Computed values

UHTeBr (R3m) / r2SCAN+rVV10 / ΔE$_f$ -1.1 eV atom⁻¹
Sr$_2$ZrPt$_4$Ga$_3$ (P$\bar{4}$m2) / r2SCAN / density of electronic states at ε$_F$ 0.67 per eV per atom